| formula | space group | method | result |
|---|---|---|---|
| ordered V$_{3}$Sn$_{0.25}$Ge$_{0.75}$ | Pmmm, no. 47 | DFT (r2SCAN) | nearest-neighbour V–V distance 2.25 Å; minimum vanadium–germanium bond distance d$_{min}$ 2.61 Å; minimum vanadium–tin bond distance d$_{min}$ 2.71 Å |
| Ca$_{2}$F$_{8}$Sn | C2/m, no. 12 | DFT (r2SCAN) | lowest zone-center optical phonon frequency (negative if imaginary) 108.8 1/cm |
| Mn2PaO6 | I4/mmm | r²SCAN+U | minimum manganese–oxygen bond distance d$_{min}$ 1.85 Å; minimum protactinium–oxygen bond distance d$_{min}$ 2.32 Å |
| CrFe$_{5}$Pt$_{6}$ | Cmmm, no. 65 | DFT (r2SCAN) | total magnetic moment per atom 1.2 μB/atom |
| GaRhO4 | P21/c | DFT (r2SCAN) | largest on-site spin moment (sphere-integrated) 0.58 μ_B; energy difference E$_{non}$-AM − E$_{AM}$ between the most stable non-altermagnetic and altermagnetic orders -12 meV per magnetic atom |
| CsNbRb$_{2}$Te$_{4}$ | I-42m, no. 121 | r²SCAN+rVV10 | energy above hull (E$_{hull}$) 49 meV atom⁻¹; atomisation energy per atom 3.37 eV/atom; mass density 4.35 g/cm3; energy of formation including the spin-orbit interaction -0.961 eV/atom |
| ordered AlP$_{0.25}$As$_{0.75}$ | Amm2, no. 38 | GFN1-xTB (tight binding) | V/N 22 Å³ per atom |
| LaMnAlGe2 | I-4m2 | DFT (r2SCAN) | largest on-site spin moment (sphere-integrated) 3.70 μ_B |